Computed values

1. TiNbCN (I41md): DFT-PBE unit-cell volume 169.2 Å³, number of atoms in the cell 16
2. InBNAs (P3m1): AM05 unit-cell volume (4 atoms) 58.95 Å³, volume per atom 14.74 Å³
3. hexagonal Sc3Ir2Ga3 (P-6m2): DFT-PBE unit-cell volume (Z = 1) 144.5 Å³
4. orthorhombic KNbO3 (Pnma): DFT-PBEsol unit-cell volume 256.4 Å³, number of formula units Z 4
5. tetragonal LaRu2Si2 (I4/mmm): DFT-r2SCAN unit-cell volume 178.8 Å³, number of formula units Z 2
6. tetragonal LaPdSn2 (P4/nmm): DFT-r2SCAN unit-cell volume 209.9 Å³, number of atoms in the cell 8
7. hexagonal Ba2SrC6F5 (P-6m2): DFT-r2SCAN unit-cell volume (14 atoms) 185.1 Å³
8. tetragonal LaPtPb2Si (I4mm): DFT-PBEsol unit-cell volume 241.1 Å³, number of atoms in the cell 10, volume per atom 24.11 Å³
9. tetragonal HgCl (I4/mmm): r2SCANh unit-cell volume (8 atoms) 226.8 Å³
10. Na3AgF4 (Pm-3m): PET-MAD-S 1.6 (machine-learned potential) unit-cell volume (Z = 1) 106.3 Å³
11. Pr4Mg5Ge6 (Cmc21): DFT-r2SCAN unit-cell volume (Z = 4) 1436 Å³
12. orthorhombic TiNiGe (Pnma): BEEF-vdW unit-cell volume 169.4 Å³, number of atoms in the cell 12
13. Ge4Se7F2 (C2): HSE06+D3 unit-cell volume 640.4 Å³, number of atoms in the cell 26
14. NaN3 (R-3m): DFT (LDA) unit-cell volume (hexagonal axes, Z = 3) 159.5 Å³
15. trigonal CdSb2O6 (P-31m): DFT-r2SCAN unit-cell volume 115.6 Å³, number of atoms in the cell 9
16. Cs2KRbO4Cl2 (Cm): HSEsol+SOC unit-cell volume (20 atoms) 548.8 Å³
17. monoclinic SnGe2Se6 (C2/c): MACE-MPA-0+D3(BJ) (machine-learned potential) unit-cell volume (36 atoms) 974.5 Å³
18. tetragonal CsAuBr3 perovskite (I4/mmm): DFT-PBE unit-cell volume 744.4 Å³, number of formula units Z 4
19. tetragonal Ta8Ag (I4/mmm): DFT-r2SCAN unit-cell volume 323.1 Å³, number of formula units Z 2
20. CeHf7O16 (P1): DFT-r2SCAN unit-cell volume 275.3 Å³, number of atoms in the cell 24
21. SnSi4C5 (R3m): DFT (LDA) unit-cell volume (hexagonal axes) 337.2 Å³, number of formula units Z 3, volume per atom 11.24 Å³
22. rhombohedral RbPt2S3 (R-3m): MACE-MPA-0 (machine-learned potential) unit-cell volume (hexagonal axes) 911.3 Å³, number of atoms in the cell 36
23. LiTlUSe3 (Cmcm): r2SCAN+rVV10 unit-cell volume (24 atoms) 640.6 Å³
24. LaMnFeCrN4 (Pmm2): r2SCAN+rVV10 unit-cell volume (8 atoms) 87.36 Å³, volume per atom 10.92 Å³
25. Hg2Zn3Te2SSe2 (Cm): DFT-PBE unit-cell volume (20 atoms) 559.2 Å³
26. monoclinic TlAu3O6 (C2/m): r2SCAN+rVV10 unit-cell volume (Z = 2) 281.5 Å³, volume per atom 14.08 Å³
27. rhombohedral In3GaP2Sb2 (R3m): DFT-PBEsol unit-cell volume (hexagonal axes, 24 atoms) 679.5 Å³
28. Cu2Ge5Te4Se8 (I-4): DFT-r2SCAN unit-cell volume (Z = 2) 1051 Å³, volume per atom 27.65 Å³
29. anatase TiO2 (I41/amd): PET-MAD-S 1.6+D3(BJ) (machine-learned potential) unit-cell volume (Z = 4) 134.9 Å³, volume per atom 11.24 Å³
30. tetragonal Ru2CuAl2 (I4mm): DFT-PBEsol unit-cell volume (10 atoms) 129.6 Å³
31. monoclinic Zn3PI3 (Pm): r2SCAN+rVV10 unit-cell volume 204.8 Å³, number of formula units Z 1
32. orthorhombic HfSnMgN (Cmcm): r2SCAN+rVV10 unit-cell volume (16 atoms) 331.6 Å³